Calculated properties

C₁₆H₁₈BrNO₂ [P2₁, monoclinic] was studied in r2SCAN+rVV10, where its m_h* (∥ b) equals 8.9 m_0.